First-principles data

Q: What does DFT (r2SCAN) give for Cu2PtY8 in No. 12?
A: The volume scaling exponent of the magnetic moment is 2.40 and the hydrostatic bulk modulus is 54.6 GPa.